First-principles data

Crystal; Symmetry; System; Theory; Result; lab value
RaGaAtO6; P312; -; HSE06 hybrid DFT; calculated band gap 2.58 eV; -
PdSb2; Pa-3; n-type conduction; HSE06 + SOC; "S (300 K, doping 1e+18 cm⁻³) 21 uV/K; S (300 K, doping 1e+19 cm⁻³) 21 uV/K; S (300 K, doping 1e+20 cm⁻³) 21 uV/K; S (300 K, doping 1e+21 cm⁻³) 7 uV/K"; -
Ba3Sr4(BO3)3F5; P63mc; -; r2SCAN meta-GGA; "convex hull distance ΔE_hull 0.0 meV atom⁻¹; atomization energy per atom 6.01 eV/atom; density ρ 4.88 g cm⁻³"; density 4.814 g/cm³ (calculated from X-ray cell, X-ray diffraction)
InGa6Al; P4/mmm; -; r2SCAN meta-GGA; resistivity × MFP, worst axis 7.48 ×10⁻¹⁶ Ω m²; -
K2NbF6; P4_2/mnm; -; HSE06 hybrid DFT; calculated band gap 2.42 eV; -
LiPaN2; I4_1/amd; -; HSE06 hybrid DFT; "calculated Eg (direct) 2.93 eV; calculated band gap including spin-orbit coupling 2.44 eV; calculated direct gap Eg,dir with spin-orbit coupling included 2.44 eV"; -
CeTiF7; P21; -; r2SCAN+U; me* 11.00 m_0; -
NaSbF6; Fm-3m; -; r2SCAN meta-GGA; magnetic moment per atom 0.00 μ_B/atom; -